Calculated properties

Compound & Space group & Case & Method & Remark & Result \\
\hline
Ho$_{5}$Tl$_{3}$ intermetallic & P6$_{3}$/mcm & - & r2SCAN & - & bulk resistivity times mean free path along the axis where the product is largest 36.9 ×10⁻¹⁶ Ω m² \\
OsSbS & P2$_{1}$/c & (100) surface plane, S-terminated, with Os beneath & r2SCAN & - & half the trace of the surface stress tensor (tensile positive) -0.5 N/m \\
KNbSe2 & P-6m2 & - & r2SCAN+rVV10 & - & magnetization M 0.0 μB per atom \\
Sr$_{3}$Ca$_{2}$Mg intermetallic & Cmmm & - & r2SCAN & - & CIE 1976 lightness 83; CIELAB a* 4; yellowness (b*) 9; CIELAB chroma C* 10 \\
B2 YRh & Pm-3m & - & r2SCAN & - & 450 nm reflectance 31 %; 550 nm reflectance 43 %; 633 nm reflectance 56 %; 650 nm reflectance 58 % \\
RuSn & Pm-3m & - & PBEsol & doubtful: differences from other cells or methods may come from unequal k-meshes, smearings or other settings & directionally averaged linear coefficient of thermal expansion (CTE) at room temperature 9.921 ppm/°C; Grüneisen γ(300 K) 2.407 \\
zinc metatitanate (ZnTiO$_{3}$) & Cmc2$_{1}$ & - & PBEsol & doubtful & direction-averaged hole mass m$_{h}$ (harmonic mean) 1.738 m0 \\
NbW$_{7}$ intermetallic & P4/mmm & - & r2SCAN & - & Nb-4d N(E$_{F}$) per eV per Nb atom 0.28; W-5d N(E$_{F}$) per eV per W atom 0.26 \\
ScHfNi intermetallic & - & (001)-oriented slab, thickness ≈ 8 Å, indices referred to the ordered cell, Ti substituted for the outermost Sc & HSE06 & - & magnetization M 0.2 μB per atom \\
zinc-blende gallium(III) antimonide & - & Ga$_{\mathrm{Sb}}$–Te$_{\mathrm{Sb}}$ & HSE06 & - & binding energy E$_{b}$ for Ga$_{\mathrm{Sb}}$′′ + Te$_{\mathrm{Sb}}^{•}$ ⇌ (Ga$_{\mathrm{Sb}}$-Te$_{\mathrm{Sb}}$)′ (energy released on pairing) 0.47 eV \\
C7H4BrNS & P21 & - & r2SCAN+D3(BJ) & - & average electron effective mass 2.38 m0 \\
RbBaPS$_{4}$ & Pnma & - & r2SCAN and r2SCAN+rVV10 & - & highest polar longitudinal optical phonon frequency 589 cm-1 \\
Mo$_{3}$Fe$_{2}$C (molybdenum iron carbide) & P4$_{1}$32 & - & r2SCAN & - & magnetization M 0.9 μB per atom \\
YZnSn intermetallic & P6$_{3}$/mmc & (10$\bar{1}$0) surface plane, terminated by a half layer of Y, with ZnSn beneath & r2SCAN & - & surface relaxation Δz of the outer Y atoms (relative to the slab center, outward positive) -0.38 Å \\
Pt$_{5}$AgZn$_{6}$ intermetallic & Cmmm & - & r2SCAN & - & calculated band-gap energy (incl. SOC) 0.00 eV \\
BaVF$_{4}$ (barium vanadium fluoride) & Cmcm & - & r2SCAN+U & - & modulus of volume elasticity 43 GPa \\
Na2TlNbS4 & Fmm2 & - & r2SCAN+rVV10 & - & hull distance 18 meV per atom; crystal binding energy relative to isolated atoms 4.08 eV atom⁻¹; mass density 4.02 g cm⁻³; ΔH$_{f}$ (incl. SOC) -1.095 eV atom⁻¹ \\
Re$_{3}$Mn intermetallic & P6$_{3}$/mmc & - & r2SCAN & - & shear modulus G 109 GPa; E 292 GPa \\
Ca$_{2}$Li$_{2}$STeF$_{2}$ & P4mm & - & B3LYP & - & calculated band gap E$_{g}$ 3.3 eV \\
TlSeO$_{4}$ & R32 & - & r2SCAN & - & atomic volume 16 Å³/atom \\
δ-cadmium(II) iodate & - & - & r2SCAN+rVV10 & - & compression modulus 45 GPa \\
TaHfW2 & Fm-3m & - & SCAN & - & D(E) averaged from about 0.2 eV below to about 0.2 eV above E$_{F}$ 1.117 states/eV per atom; Fermi velocity averaged over the Fermi surface 5.752 10⁵ m/s \\
CaLa3Ni & C2/m & - & r2SCAN & - & bulk resistivity times mean free path along the axis where the product is largest 58.6 ×10⁻¹⁶ Ω m²; current spin polarization 9 % \\
HfTa$_{3}$C$_{3}$Si & R3m & - & SG4 & - & D(E) averaged from about 0.2 eV below to about 0.2 eV above E$_{F}$ 0.474 states/eV per atom \\